Task: estimate the r2SCAN+U result for Li3Mn3O10Ti2 (space group P-1, no. 2).
Answer: largest local spin moment inside an integration sphere 3.36 Bohr magnetons

Q: What does DFT-PBEsol give for a (110) slab of Be4Ru (space group Cmcm, no. 63)?
A: The surface energy γ is 2.5 J/m2.

Q: What does r2SCAN+rVV10 give for the CoSi(110) [P213]/YF3(010) [Pnma] interface?
A: The minimum interfacial distance is 2.68 angstrom and the interface dipole potential is 0.405 eV.

Task: estimate the r2SCAN+rVV10 with HSE06 band edges result for Fd-3m Ge(110) on P63/m Si3N4(10-10).
Answer: valence band offset Ev(Ge) − Ev(Si3N4) 2.14 eV and conduction band offset Ec(Ge) − Ec(Si3N4) -2.98 eV

Q: What does r2SCAN+rVV10 give for a (100) slab of BaBi2O4 (space group C2/m, no. 12) (outermost layer Bi, subsurface O, from the bulk band edges)?
A: The surface ionization potential (IP) is 4.9 eV.

Task: estimate the MN12-SX result for Ag4SSe3Te4Y4 (space group Pm, no. 6) ([001]–[010] shear strain: +3.6%).
Answer: calculated smallest direct gap 2.323 eV

Task: estimate the DFT (r2SCAN) result for Sc4SeSiTe2 (space group P2/m, no. 10).
Answer: ρλ along the worst axis 36.5 ×10⁻¹⁶ Ω m²

Q: What does DFT (r2SCAN) give for Nb4Sb2Si (space group I4/mcm, no. 140)?
A: The reflectivity for light of wavelength 450 nm is 49 %, the reflectivity for light of wavelength 550 nm is 53 %, the reflectivity for light of wavelength 633 nm is 52 % and the reflectivity for light of wavelength 650 nm is 53 %.